First-principles data

r2SCAN predicts that BiAu2AgBa4 in R3m, rhombohedral (R3m configuration, 75% heteroatomic pairs) has a mass per unit volume of 7.460 g/cm3, a mean nearest-neighbor separation of 3.445 Å, an a-axis length of 5.719 Å and a c-axis length of 59.41 Å.
r²SCAN+rVV10 gives amorphous Al2O3-BaO-SiO2-CaO (31.6 mol% BaO, 22.4 mol% SiO2 and 14.5 mol% CaO, balance Al2O3) (remark: a learned potential made the glass) a mass density ρm of 3.612 g/cm3, a modulus of elasticity in tension of 73.064 GPa, a mean coordination of the cations of 5.068, a bond length (mean) of 2.189 Å and a formation energy of -3.243 eV per atom.
r2SCAN predicts that GdAlO3 (gadolinium aluminate) in R-3c, rhombohedral has a mass per unit volume of 7.49 g/cm3 and a cohesive energy (E_coh) of 6.80 eV per atom. Experiment gives GdAlO3 (perovskite, Pnma) a density of 7.44 g/cm³.
a learned potential predicts that amorphous Al2O3-Sc2O3-MgO (34.7 mol% MgO and 22.3 mol% Sc2O3, balance Al2O3) has a ρ_mass of 3.197 g/cm3, a number density of 86.060 atoms/nm³ and an average cation CN of 4.909.
HSE06+D3 gives C12H12N2S2 in P-1, triclinic a mass per unit volume of 1.410 g/cm3, a mean nearest-neighbor separation of 1.189 Å, an a-axis length of 6.750 Å, a b lattice parameter of 7.438 Å, a c-axis length of 7.378 Å and a mean first-shell distance ⟨R⟩ for the S site of 1.754 Å.
r2SCAN predicts that ZnNa2GeS4 in Pc, monoclinic has a mass per unit volume of 2.81 g/cm3, a signed distance to the hull of all other phases (positive above) of 20 meV atom⁻¹ and a cohesive energy (E_coh) of 3.39 eV per atom.
r²SCAN+rVV10 predicts that amorphous Se79As16P5 (remark: a learned potential made the glass) has a mass density ρm of 4.225 g/cm3, a modulus of elasticity in tension of 13.264 GPa, a mean coordination of 2.206, a bond length (mean) of 2.375 Å and a formation energy of 0.031 eV per atom.
r²SCAN+rVV10 gives amorphous In2O3-MgO-Al2O3 (43.8 mol% In2O3 and 10 mol% Al2O3, balance MgO) (remark: a learned potential made the glass) a dens. of 5.51 g/cm3.